First-principles data

Task: estimate the DFT (r2SCAN) result for MnAg3Au4 (I4/mmm, #139).
Answer: unscreened Drude plasma frequency ħω_p 7.54 eV, unscreened plasma energy (minimum over polarisation directions) 6.78 eV, localised surface plasmon Q factor (−ε1/ε2) for 633 nm light 1.7, solar absorptance of an opaque sample 24 %, visible light transmittance of a 10 nm film 42 % and width of the hyperbolic region 0.00 eV

Q: What does DFT (r2SCAN) give for Ca2NiRhGe4 (Amm2, #38)?
A: The unscreened Drude plasma frequency ħω_p is 4.73 eV, the unscreened plasma energy (minimum over polarisation directions) is 3.94 eV, the energy of the lowest plasmon mode is 15.94 eV, the solar absorptance of an opaque sample is 45 %, the visible light transmittance of a 10 nm film is 37 % and the width of the hyperbolic region is 0.00 eV.

Q: What does DFT (r2SCAN) give for Nb6CS2 (P21/c)?
A: The unscreened Drude plasma frequency ħω_p is 2.52 eV, the unscreened plasma energy (minimum over polarisation directions) is 2.24 eV, the energy of the lowest plasmon mode is 21.90 eV, the localised surface plasmon Q factor (−ε1/ε2) for 633 nm light is 0.01, the solar absorptance of an opaque sample is 39 % and the visible light transmittance of a 10 nm film is 18 %.

Q: What does DFT (r2SCAN) give for TiTaMo (Cm, #8)?
A: The unscreened Drude plasma frequency ħω_p is 4.10 eV, the unscreened plasma energy (minimum over polarisation directions) is 3.88 eV, the energy of the lowest plasmon mode is 10.43 eV, the localised surface plasmon Q factor (−ε1/ε2) for 633 nm light is 0.05, the solar absorptance of an opaque sample is 37 % and the visible light transmittance of a 10 nm film is 21 %.

Task: estimate the DFT (r2SCAN) result for ScAu5 (P-62m, #189).
Answer: unscreened Drude plasma frequency ħω_p 5.56 eV, unscreened plasma energy (minimum over polarisation directions) 4.92 eV, energy of the lowest plasmon mode 10.02 eV, solar absorptance of an opaque sample 40 %, visible light transmittance of a 10 nm film 33 % and width of the hyperbolic region 0.00 eV

Q: What does DFT (r2SCAN) give for Zr6ZnTe2 (P-62m, #189)?
A: The unscreened Drude plasma frequency ħω_p is 2.02 eV, the unscreened plasma energy (minimum over polarisation directions) is 1.80 eV, the energy of the lowest plasmon mode is 17.36 eV, the solar absorptance of an opaque sample is 43 %, the visible light transmittance of a 10 nm film is 23 % and the width of the hyperbolic region is 0.00 eV.

Q: What does DFT (r2SCAN) give for L21 Ni2MnSi?
A: The unscreened Drude plasma frequency ħω_p is 6.42 eV, the energy of the lowest plasmon mode is 17.73 eV, the solar absorptance of an opaque sample is 44 %, the visible light transmittance of a 10 nm film is 34 % and the average interband ε₂ between 800 and 2500 nm is 9.9.

Q: What does DFT (r2SCAN) give for La3IrPt (C2/m, #12)?
A: The unscreened Drude plasma frequency ħω_p is 2.54 eV, the unscreened plasma energy (minimum over polarisation directions) is 2.34 eV, the energy of the lowest plasmon mode is 11.08 eV, the localised surface plasmon Q factor (−ε1/ε2) for 633 nm light is 0.02, the solar absorptance of an opaque sample is 48 % and the visible light transmittance of a 10 nm film is 41 %.

Task: estimate the r2SCAN+rVV10 result for Sn6As2Te3S (C2/m, #12).
Answer: unscreened Drude plasma frequency ħω_p 4.16 eV, unscreened plasma energy (minimum over polarisation directions) 3.71 eV, energy of the lowest plasmon mode 15.46 eV, localised surface plasmon Q factor (−ε1/ε2) for 633 nm light 0.33, solar absorptance of an opaque sample 33 % and visible light transmittance of a 10 nm film 10 %

Task: estimate the DFT (r2SCAN) result for Nd2Al3Ge4 (Cmce).
Answer: unscreened Drude plasma frequency ħω_p 3.54 eV, unscreened plasma energy (minimum over polarisation directions) 2.09 eV, energy of the lowest plasmon mode 15.32 eV, solar absorptance of an opaque sample 37 %, visible light transmittance of a 10 nm film 13 % and width of the hyperbolic region 0.00 eV

Q: What does DFT (r2SCAN) give for NiZn2 (P4/mmm, #123)?
A: The unscreened Drude plasma frequency ħω_p is 6.78 eV, the unscreened plasma energy (minimum over polarisation directions) is 5.49 eV, the energy of the lowest plasmon mode is 13.14 eV, the localised surface plasmon Q factor (−ε1/ε2) for 633 nm light is 0.27, the solar absorptance of an opaque sample is 36 % and the visible light transmittance of a 10 nm film is 38 %.

Q: What does DFT (r2SCAN) give for TiSnBi (Fddd, #70)?
A: The unscreened Drude plasma frequency ħω_p is 3.16 eV, the unscreened plasma energy (minimum over polarisation directions) is 2.75 eV, the energy of the lowest plasmon mode is 15.54 eV, the solar absorptance of an opaque sample is 41 %, the visible light transmittance of a 10 nm film is 19 % and the width of the hyperbolic region is 0.00 eV.

Q: What does DFT (r2SCAN) give for Zr6RhSe2 (P-62m, #189)?
A: The unscreened Drude plasma frequency ħω_p is 3.24 eV, the unscreened plasma energy (minimum over polarisation directions) is 1.88 eV, the energy of the lowest plasmon mode is 11.70 eV, the localised surface plasmon Q factor (−ε1/ε2) for 633 nm light is 0.08, the solar absorptance of an opaque sample is 39 % and the visible light transmittance of a 10 nm film is 20 %.

Task: estimate the DFT (r2SCAN) result for Hf2VCo3 (R-3m).
Answer: unscreened Drude plasma frequency ħω_p 3.81 eV, unscreened plasma energy (minimum over polarisation directions) 3.59 eV, energy of the lowest plasmon mode 18.53 eV, solar absorptance of an opaque sample 39 %, visible light transmittance of a 10 nm film 14 % and width of the hyperbolic region 0.00 eV

Q: What does DFT (r2SCAN) give for Ag3Zn4 (I4/mmm, #139)?
A: The unscreened Drude plasma frequency ħω_p is 8.88 eV, the unscreened plasma energy (minimum over polarisation directions) is 8.81 eV, the energy of the lowest plasmon mode is 9.43 eV, the localised surface plasmon Q factor (−ε1/ε2) for 633 nm light is 0.75, the solar absorptance of an opaque sample is 20 % and the visible light transmittance of a 10 nm film is 23 %.

Q: What does DFT (r2SCAN) give for La3Ni2Pd2Si4 (Immm, #71)?
A: The unscreened Drude plasma frequency ħω_p is 3.47 eV, the unscreened plasma energy (minimum over polarisation directions) is 3.12 eV, the energy of the lowest plasmon mode is 14.36 eV, the localised surface plasmon Q factor (−ε1/ε2) for 633 nm light is 0.11, the solar absorptance of an opaque sample is 46 % and the visible light transmittance of a 10 nm film is 39 %.

Task: estimate the DFT (r2SCAN) result for La5Zn2In5 (C2/m).
Answer: unscreened Drude plasma frequency ħω_p 2.15 eV, unscreened plasma energy (minimum over polarisation directions) 1.63 eV, energy of the lowest plasmon mode 11.74 eV, localised surface plasmon Q factor (−ε1/ε2) for 633 nm light 0.10, solar absorptance of an opaque sample 41 % and visible light transmittance of a 10 nm film 20 %

Q: What does DFT (r2SCAN) give for La2Pd5Zn3 (Ibam, #72)?
A: The unscreened Drude plasma frequency ħω_p is 3.06 eV, the unscreened plasma energy (minimum over polarisation directions) is 2.56 eV, the energy of the lowest plasmon mode is 10.45 eV, the localised surface plasmon Q factor (−ε1/ε2) for 633 nm light is 0.07, the solar absorptance of an opaque sample is 42 % and the visible light transmittance of a 10 nm film is 29 %.

Task: estimate the DFT (r2SCAN) result for YSn4 (Imma, #74).
Answer: unscreened Drude plasma frequency ħω_p 4.92 eV, unscreened plasma energy (minimum over polarisation directions) 4.83 eV, energy of the lowest plasmon mode 13.76 eV, localised surface plasmon Q factor (−ε1/ε2) for 633 nm light 0.91, solar absorptance of an opaque sample 23 % and visible light transmittance of a 10 nm film 16 %

Q: What does DFT (r2SCAN) give for Sc6Ir5Zn (Immm, #71)?
A: The unscreened Drude plasma frequency ħω_p is 3.44 eV, the unscreened plasma energy (minimum over polarisation directions) is 3.20 eV, the energy of the lowest plasmon mode is 13.08 eV, the localised surface plasmon Q factor (−ε1/ε2) for 633 nm light is 0.66, the solar absorptance of an opaque sample is 39 % and the visible light transmittance of a 10 nm film is 42 %.

Task: estimate the DFT (r2SCAN) result for SrScZrPt2 (I-4m2, #119).
Answer: unscreened Drude plasma frequency ħω_p 2.79 eV, energy of the lowest plasmon mode 11.36 eV, solar absorptance of an opaque sample 51 %, visible light transmittance of a 10 nm film 31 %, width of the hyperbolic region 0.00 eV and average interband ε₂ between 800 and 2500 nm 27

Q: What does DFT (r2SCAN) give for TiV3W2 (P-3m1)?
A: The unscreened Drude plasma frequency ħω_p is 2.80 eV, the unscreened plasma energy (minimum over polarisation directions) is 2.31 eV, the energy of the lowest plasmon mode is 21.25 eV, the solar absorptance of an opaque sample is 38 %, the visible light transmittance of a 10 nm film is 13 % and the width of the hyperbolic region is 0.00 eV.

Task: estimate the DFT (r2SCAN) result for Ta11Nb (Cmmm, #65).
Answer: unscreened Drude plasma frequency ħω_p 7.74 eV, unscreened plasma energy (minimum over polarisation directions) 7.44 eV, localised surface plasmon Q factor (−ε1/ε2) for 633 nm light 0.68, solar absorptance of an opaque sample 32 %, visible light transmittance of a 10 nm film 45 % and average interband ε₂ between 800 and 2500 nm 7.7

Q: What does DFT (r2SCAN) give for Sc2TaB6 (P6/mmm)?
A: The unscreened Drude plasma frequency ħω_p is 5.08 eV, the energy of the lowest plasmon mode is 21.42 eV, the solar absorptance of an opaque sample is 50 %, the visible light transmittance of a 10 nm film is 25 %, the width of the hyperbolic region is 0.00 eV and the average interband ε₂ between 800 and 2500 nm is 8.7.